DFT results

Formula	Symmetry	Case	Method	Remark	Result
NaAuGe	Imm2	-	r²SCAN	-	bulk resistivity at room temperature 18.9 μΩ-cm
hexagonal Zr-Ni-Zn compound Zr2NiZn3	#194	-	r²SCAN	-	principal EFG component Vzz at the Zr site 4.09 ×10²¹ V/m²; asymmetry parameter η of the Zr EFG tensor 0.00; modulus of the zirconium nuclear quadrupole coupling e²Qq/h 17.4 MHz; max. NQR freq. (Zr) 5.22 MHz; principal EFG component Vzz at the Ni site -0.49 ×10²¹ V/m²; asymmetry parameter η of the Ni EFG tensor 0.00
monoclinic Fe-Co-Ni compound Fe4CoNi	#12	-	r²SCAN with spin–orbit coupling	-	Co orbital moment for magnetization along the c axis 0.062 μB; Ni orbital moment for magnetization along the c axis 0.056 μB; m_orb(Ni) for M ∥ [201] 0.056 μB
tetragonal mercury zinc telluride HgZnTe2	#115	(001) plane strained biaxially by -1.5%	AM05	doubtful: the gap is so narrow that the bands may be crossed or inverted	theoretical minimum direct band gap 0.025 eV